Crystal & Space group & Method & Result \\
\hline
RbLa2Cl6 & C2/c & r2SCAN+rVV10 & unit cell volume 1129 Å³; number of atoms in the cell 36 \\
In3Pd4Sc & I4/mmm & r2SCAN & unit cell volume 278.9 Å³; number of atoms in the cell 16; volume per atom 17.43 Å³ \\
orthorhombic ZnSiN2 & - & r2SCAN0 & unit cell volume (Z = 4) 162.4 Å³; volume per atom 10.15 Å³ \\
CuBSSe & I212121 & PET-MAD-S 1.6 (machine-learned potential) & unit cell volume 246.6 Å³; number of formula units Z 4 \\
Al2MoTiSi2 & Pmma & r2SCAN & unit cell volume 175.2 Å³; number of atoms in the cell 12 \\
ScVSb & Pnma & r2SCAN & unit cell volume 233.3 Å³; number of formula units Z 4 \\
CdAu3 & Pm-3m & SCAN & unit cell volume 70.50 Å³; number of atoms in the cell 4 \\
CuRe16B24 & P-3m1 & r2SCAN & unit cell volume (Z = 1) 404.3 Å³ \\
Pt3CoFe3 & Cm & EAM (force field) & unit cell volume 174.1 Å³; number of atoms in the cell 14; volume per atom 12.43 Å³ \\
Ni3Co & Pmma & r2SCAN & unit cell volume (Z = 2) 84.56 Å³ \\
MnTaNb2S6 & C2221 & r2SCAN+rVV10 & unit cell volume (Z = 4) 734.4 Å³ \\
CO2 & C2/c & r2SCAN & unit cell volume 184.3 Å³; number of formula units Z 8 \\